Hf2NbRh6Zn3 (space group Immm); r²SCAN; d_max from Rh to its first coordination shell 3.178 Å